Computed values

Vashishta (force field) gives orthorhombic tridymite (SiO2) (space group C2221) a cell volume V of 344.9 Å³ and a number of atoms in the cell of 24.